Calculated properties

monoclinic MnHC2O3 (P21/c, monoclinic) by DFT (r2SCAN) -> root-mean-square displacement of Mn along one axis at 0 K 0.049 angstrom, root-mean-square displacement of H along one axis at 0 K 0.136 angstrom, root-mean-square displacement of C along one axis at 0 K 0.056 angstrom, root-mean-square displacement of O along one axis at 0 K 0.066 angstrom